Computed values

Crystal	Space group	System	Theory	Remark	Result	experiment
K2LiCoH6	P-3m1	-	r2SCAN	-	shear modulus 13.3 GPa; Young's modulus 32.6 GPa; Poisson ratio 0.23; density 1.97 g/cm³; hydrostatic bulk modulus 19.9 GPa; universal anisotropy index 3.0	-
La2ZnO4	Pnma	-	HSE06	-	formation energy -2.93 eV/atom	-
Rb3K5H8	R-3m	-	r2SCAN	-	vibrational free energy (50 K) 61 meV/atom; vibrational free energy (100 K) 57 meV/atom; vibrational free energy (200 K) 40 meV/atom; vibrational free energy (298 K) 15 meV/atom; vibrational free energy (600 K) -97 meV/atom; vibrational free energy (1000 K) -301 meV/atom	-
HfZrGa	Fmmm	-	r2SCAN	-	mean on site force constant (Hf) 128 N/m; mean on site force constant (Zr) 121 N/m; mean on site force constant (Ga) 133 N/m	-
Sr2CaS3	Immm	at 600 K	r²SCAN+rVV10	-	lattice thermal conductivity (a) 4.6 W/(m K); lattice thermal conductivity (b) 4.5 W/(m K); lattice thermal conductivity (c) 3.7 W/(m K)	-
Au4Ga3Sn3	P3m1	-	r2SCAN	-	permittivity at 633 nm (ε1) -24; permittivity at 633 nm (ε2) 31	-
BaC2O4·2H2O	P2_1/c	-	r²SCAN+rVV10 shifted to the HSE06 gap	-	onset of direct absorption at 1 per μm 5.41 eV; theoretical onset above band gap 0.32 eV; onset of direct absorption at 10 per μm 6.20 eV; direct absorption at 589 nm 0.00 per μm; efficiency of an ideal solar cell 0.5 μm thick by direct absorption 0.0 %	-
Cu2S	P4_32_12	Li_i center	r²SCAN with HSE06 band edges	-	transition level above valence band (+1/0) 1.72 eV; transition level below conduction band (+1/0) 0.02 eV	-
In4GaPAs4	Imm2	-0.8% uniaxial strain along [010]	HISS	-	volume 26.1 Å³/atom	-
KTl2VCl5	Immm	-	r²SCAN+U+rVV10	-	energy above hull 46 meV/atom; density 4.36 g/cm³; formation energy with spin-orbit coupling -1.482 eV/atom	-
Ti3Ir2Si3	Cmcm	-	r2SCAN	-	electrons per atom (filled shells, Ti 3d) 2.9; band centre from the Fermi level (filled shells, Ti 3d) -1.91 eV; electrons per atom (filled shells, Ir 5d) 8.1; band centre from the Fermi level (filled shells, Ir 5d) -3.83 eV; electrons per atom (filled shells, Si 3p) 3.0; band centre from the Fermi level (filled shells, Si 3p) -4.20 eV	-
Y4NiZn	F-43m	-	r2SCAN	-	field gradient Vzz (Ni) 7.77 ×10²¹ V/m²; field gradient's asymmetry (Ni) 0.00; quadrupole coupling size (Ni) 30.5 MHz; highest NQR line (Ni) 15.2 MHz; field gradient Vzz (Zn) 0.86 ×10²¹ V/m²; field gradient's asymmetry (Zn) 0.00	-
TaMoZn4	F-43m	-	r2SCAN	-	nearest neighbours (Zn–Zn) 2.45 Å; nearest neighbours (Mo–Zn) 2.89 Å; nearest neighbours (Ta–Zn) 2.89 Å	-
BaMn(PO4)2	C2/m	at 600 K	r²SCAN+U	-	lattice thermal conductivity 1.8 W/(m K); isotopically pure lattice thermal conductivity 1.8 W/(m K); lattice thermal conductivity in 100 nm grains 1.7 W/(m K); lattice thermal diffusivity 0.66 mm²/s; isochoric heat capacity 2.75 MJ/(m³ K); heat capacity weighted anharmonic linewidth percent of frequency 5.1	-
wurtzite ZnSe	-	-	r2SCAN	-	density 5.27 g/cm³; energy above competing phases -523 meV/atom; cohesive energy 2.85 eV/atom	density = 5.266 g/cm³ (wurtzite); ZnSe (phase not stated): cohesive energy = 125 kcal/mol (four-coordinate structure)
CsRbLiSb	P2_1/m	-	LDA	doubtful: it includes the strain energy of another functional's geometry	formation energy -0.51 eV/atom	-
(31-1)-oriented Ti2Nb2C3 surface	C2/m	-	r2SCAN	-	work function 3.97 eV	-
CuMg3O4	Cmmm	-	r2SCAN	-	mean electron effective mass 1.90 m_e	-
Y2NiPt	Pmc2_1	-	r2SCAN	-	permittivity at 633 nm (ε1) -1.7; permittivity at 633 nm (ε2) 19	-
NaSr3SbO6	R-3c	-	r2SCAN	-	vibrational free energy (50 K) 55 meV/atom; vibrational free energy (100 K) 53 meV/atom; vibrational free energy (200 K) 42 meV/atom; vibrational free energy (298 K) 22 meV/atom; vibrational free energy (600 K) -77 meV/atom; vibrational free energy (1000 K) -264 meV/atom	-
(100)-oriented Mg6CdZnO8 surface	P4/mmm	-	r2SCAN	-	surface energy 0.85 J/m2	-
RbMg(CO3)F	P-62m	-	r²SCAN shifted to the HSE06 gap	-	onset of direct absorption at 1 per μm 8.37 eV; theoretical onset above band gap 1.59 eV; onset of direct absorption at 10 per μm 8.50 eV; direct absorption at 589 nm 0.00 per μm; efficiency of an ideal solar cell 0.5 μm thick by direct absorption 0.0 %	-
HoCdRhO4	Imma	-	r2SCAN	-	elastic constant (C44) 42.2 GPa; elastic constant (C55) 40.3 GPa; elastic constant (C66) 31.3 GPa	-
AgCu2TaS4	P-42m	-	r2SCAN	-	band centre from the valence band top (filled shells, S 3p) -3.48 eV	-
La2Pt5Ga4	Fmmm	-	r2SCAN	-	colour CIELAB (L*) 76; colour CIELAB (a*) 0.00; colour CIELAB (b*) 10; colour CIELAB (C*) 10	-
NbW4Mo5	P4/mmm	-	r2SCAN	-	elastic constant (C11) 504 GPa; elastic constant (C12) 169 GPa; elastic constant (C13) 171 GPa; elastic constant (C33) 497 GPa; elastic constant (C44) 112 GPa; elastic constant (C66) 114 GPa	-
MgLi2SiTe4	I-42m	-	PBEsol	-	lowest optical phonon at the zone centre (negative if imaginary) 41.85 cm⁻¹; mean electronic relative permittivity 6.509; long-wavelength refractive index (mean over directions) 2.551	-
Zr6VCrMn8	I4/mmm	-	PBEsol	doubtful	elastic constant C13 95.27 GPa; elastic constant C33 304.4 GPa; elastic constant C44 33.90 GPa; largest spin moment on one atom 1.173 μB; Poisson's ratio (Hill average) 0.344; longitudinal speed of sound in a polycrystal 5.454 km/s	-
BiAsTe	Pnma	-	HSE06	-	theoretical smallest direct gap 0.687 eV	-
HfTe2S6	C2/m	-	r²SCAN+rVV10	-	hole density of states mass 0.98 m_e; effective density of valence states at 300 K 2.4e+19 per cm³; distance to the next valence band 0.56 eV	-
Ti5Ga4	P6_3/mcm	-	r2SCAN	-	states at the Fermi level per eV per atom of its element (Ti 3d) 1.21; states at the Fermi level per eV per atom of its element (Ga 4s) 0.015; states at the Fermi level per eV per atom of its element (Ga 4p) 0.27	-
CuSbAsO6	C2/c	-	r²SCAN shifted to the HSE06 gap	-	onset of direct absorption at 1 per μm 3.73 eV; theoretical onset above band gap 0.12 eV; onset of direct absorption at 10 per μm 4.35 eV; direct absorption at 589 nm 0.00 per μm; efficiency of an ideal solar cell 0.5 μm thick by direct absorption 0.5 %	-